We ran r²SCAN on La substituting for Sr (next to 4 P and 3 Pt) in Sr4Pt3P [Pmm2] (1 in 16) and found that its cell parameter a is 4.417 angstrom, its lattice parameter b is 4.399 angstrom, its lattice constant c is 10.96 angstrom, its doped-site bond distance d_avg, averaged over the 7 nearest neighbours is 3.109 angstrom and its volume change per atom is -0.803 %.

When a Ga substitutional on Pt (Ga_Pt) in La8RuIrPt2 [P2/m] (site fraction 1/8) is calculated with GGA-PBEsol, the cell parameter a is 6.627 angstrom, the lattice parameter b is 8.514 angstrom, the lattice constant c is 6.846 angstrom, the doped-site bond distance d_avg, averaged over the 6 nearest neighbours is 3.040 angstrom and the volume change per atom is -0.262 %.